{"compound": "monoclinic Rh₂SrAs₂", "space_group": "P2₁/c", "method": "DFT-PBEsol", "unit cell volume [Å³]": 389.4, "number of formula units Z": 4, "volume per atom [Å³]": 19.47}
{"compound": "cubic IrRbNaKH₆", "space_group": "F4̄3m", "method": "PET-OMat-S+D3(BJ) (machine-learned potential)", "unit cell volume (40 atoms) [Å³]": 568.8}
{"compound": "orthorhombic Bi₂SnIn₂Ba", "space_group": "Pmc2₁", "method": "r2SCAN+rVV10", "unit cell volume (12 atoms) [Å³]": 402.5}
{"compound": "tetragonal Sc₂Sr₃O₅Te", "space_group": "P4/mmm", "method": "DFT-r2SCAN", "unit cell volume (11 atoms) [Å³]": 191.7}
{"compound": "rock-salt RbI", "space_group": "Fm-3m", "method": "PET-OMAD-S (machine-learned potential)", "unit cell volume (8 atoms) [Å³]": 388.2}
{"compound": "monoclinic Pb₆Se₃S₂", "space_group": "C2/m", "method": "PET-OMat-S (machine-learned potential)", "unit cell volume (Z = 2) [Å³]": 659.9}
{"compound": "monoclinic Sc₃SiSe", "space_group": "P2₁/m", "method": "DFT-r2SCAN", "unit cell volume [Å³]": 219.8, "number of formula units Z": 2, "volume per atom [Å³]": 21.98}
{"compound": "orthorhombic Hg₃Na₂S₄", "space_group": "Pbca", "method": "DFT-r2SCAN", "unit cell volume [Å³]": 865.1, "number of atoms in the cell": 36, "volume per atom [Å³]": 24.03}
{"compound": "trigonal Nb₈CN₇", "space_group": "P3̄m1", "method": "DFT-PBE", "unit cell volume [Å³]": 172.2, "number of atoms in the cell": 16}
{"compound": "Cs2V2HF5", "space_group": "Amm2", "method": "r2SCAN+U", "unit cell volume (20 atoms) [Å³]": 363.6, "volume per atom [Å³]": 18.18}
{"compound": "NaLiV2S4", "space_group": "P-3m1", "method": "DFT-PBEsol", "unit cell volume [Å³]": 120.4, "number of formula units Z": 1}
{"compound": "trigonal Al₃InN₃Sb", "space_group": "P3m1", "method": "r2SCAN+rVV10", "unit cell volume (8 atoms) [Å³]": 118.9}
{"compound": "CdBi2", "space_group": "Pnnm", "method": "r2SCAN+rVV10", "unit cell volume (Z = 2) [Å³]": 182.9}
{"compound": "cubic PtLa", "space_group": "Fm3̄m", "method": "DFT-PBE", "unit cell volume [Å³]": 218.7, "number of formula units Z": 4}
{"compound": "cubic BiAuSr₂", "space_group": "Fm3̄m", "method": "PET-OMAD-S (machine-learned potential)", "unit cell volume [Å³]": 482.8, "number of atoms in the cell": 16}
{"compound": "orthorhombic Au₂Cs₂I₅Br", "space_group": "Fmm2", "method": "DFT-PBE", "unit cell volume [Å³]": 1748, "number of atoms in the cell": 40, "volume per atom [Å³]": 43.69}